## La6Zn2N in P21/c
r²SCAN results
electron count per formula unit in the interstitial region: 0.23

## Y3Bi in P42/n
r²SCAN+rVV10 results
electron count per formula unit in the interstitial region: 0.03

## intermetallic ScZr₂Ag in Pmma
r²SCAN results
electron count per formula unit in the interstitial region: 0.05

## intermetallic Mg₁₄TiCu in P6̄m2
r²SCAN results
electron count per formula unit in the interstitial region: 0.30

## intermetallic Sr₅Mg₄In₄ in I4/m
r²SCAN results
electron count per formula unit in the interstitial region: 0.13

## Sr6Ni2Ag in Immm
r²SCAN results
electron count per formula unit in the interstitial region: 0.56

## yttrium arsenide Y₅As₃ in P6₃/mcm
r²SCAN results
electron count per formula unit in the interstitial region: 0.41

## Sc6Hf2Zr in P-6m2
r²SCAN results
electron count per formula unit in the interstitial region: 0.16

## magnesium boride Mg₂B in R3m
r²SCAN results
electron count per formula unit in the interstitial region: 0.11

## BaCaBi in I4/mmm
r²SCAN+rVV10 results
electron count per formula unit in the interstitial region: 0.36

## intermetallic CaSc in P4/nmm
r²SCAN results
electron count per formula unit in the interstitial region: 0.37

## Ba2Sr6RhPd in Fm-3m
r²SCAN results
electron count per formula unit in the interstitial region: 0.26

## intermetallic La₁₂Y₆Sc in R3̄
r²SCAN results
electron count per formula unit in the interstitial region: 0.06

## Sc12Co6Zn in Im-3
r²SCAN results
electron count per formula unit in the interstitial region: 1.18

## CaMg5 in P6/mmm
r²SCAN results
electron count per formula unit in the interstitial region: 4.22

## La10Sn3Te3 in P-62m
r²SCAN results
electron count per formula unit in the interstitial region: 0.04

## intermetallic La₁₂Co₆Al in Im3̄
r²SCAN results
electron count per formula unit in the interstitial region: 0.60

## intermetallic Ba₆ZnGa₂ in Immm
r²SCAN results
electron count per formula unit in the interstitial region: 0.18